Within r2SCAN, BaMg2CrN4 (space group Pmn21) is found to have an electron effective mass of 3.70 electron masses.
Within r2SCAN, Cs2TlMg2F7 (space group I4/mmm) is found to have an electron effective mass of 0.74 electron masses.
Within HLE16, β-Li3N (space group P63/mmc) (+1.5% shear strain between [11-20] and [1-100]) is found to have an electron effective mass of 0.42 electron masses.
C14H14O3 (space group P21) was studied in r²SCAN+rVV10, where its electron effective mass equals 8.90 electron masses.